Simulation summary

formula & space group & theory & remark & relative energy vs. the P42/m polymorph [meV/atom] \\
\hline
platinum oxide PtO & F-43m, No. 216 & HSE & doubtful: it includes the strain energy of another functional's geometry & 1234 \\